GGA-PBEsol gives FeGa2Te4 in P-42m (remark: not the ground state) a cell volume V (Z = 1) of 204.0 Å³. r²SCAN predicts that cubic SnHg7 in Fm-3m has a volume of the unit cell of 820.4 Å³ and a number of formula units Z of 4. GGA-PBE predicts that cubic CoV3 in Pm-3n has a volume of the unit cell of 100.4 Å³ and a number of formula units Z of 2. GGA-PBEsol predicts that orthorhombic Al2FePd6 in Fmmm has a conventional cell volume of 505.7 Å³ and a number of formula units Z of 4.